| compound | space group | system | method | remark | result |
|---|---|---|---|---|---|
| B-type Sc2O3 | C2/m | S on O's site, site 2a at 0 0 0, in the growth that favours it most | r2SCAN with HSE06 band edges | further charges may be stable | formation energy with the Fermi level at midgap 1.80 eV |
| TlLa(SO4)2 | R-3m, rhombohedral | - | r2SCAN shifted to the HSE06 gap | - | n_o(589 nm) 1.75; refractive index along the c axis at 589 nm 1.74 |
| γ-bismuth tin oxide | - | - | r²SCAN | - | hole effective mass (harmonic mean over directions) 3.277 m0 |
| Na2Cu(CO3)2·3H2O | P2_1/c, monoclinic | - | HSE06 | - | largest magnitude of the magnetisation integrated over one Cu-centred atomic sphere 0.75 μ_B |
| HfTa2Pd9 | I4/mmm | - | r²SCAN | - | absolute value of eQV_zz/h at the tantalum nucleus 705 MHz; Ta NQR frequency ν_NQR (highest line) 151 MHz |
| Al5P2As2Sb | R3m | at 6 GPa | r²SCAN | - | lowest ω_opt(Γ) (< 0 if imaginary) 44.88 cm⁻¹ |
| Al2GeSe | I-42d, tetragonal | - | HSE06+SOC | - | intrinsic Seebeck coefficient along the a axis at 900 K -337 μV/K; S_c (undoped, 900 K) -338 μV/K |
| RbAgO | I4/mmm | - | r²SCAN | - | Rb-site V_zz -5.91 ×10²¹ V/m²; EFG asymmetry (Rb) 1; absolute value of eQV_zz/h at the rubidium nucleus 19.1 MHz; Rb NQR frequency ν_NQR (highest line) 11.0 MHz; Ag-site V_zz -22.6 ×10²¹ V/m²; EFG asymmetry (Ag) 0.14 |
| RbNi4(PO4)3 | Pnnm | - | r2SCAN+U | - | electron effective mass m* 23.00 m0 |
| LaHS2 | P2_1/m, monoclinic | -2% uniaxial strain along [100] | HISS | - | computed lowest direct bandgap 3.763 eV; strain-induced change in total energy 1.842 meV per atom; uniaxial tensile stress (negative in compression) -1.303 GPa |
| RhSeF | P3m1, trigonal | - | r2SCAN+rVV10 | - | electron effective mass m* 1.10 m0 |
| Zn4TeSe3 | R3m, rhombohedral | - | r2SCAN+rVV10 and r2SCAN | - | position of the strongest Raman peak 239 cm⁻¹; area percentage of the strongest Raman peak 34; differential Raman cross section per unit volume of the strongest line 67 ×10⁻⁹ per cm per sr; total Raman efficiency S_tot 200 ×10⁻⁹ per cm per sr; directionally averaged high-frequency permittivity 6.83 |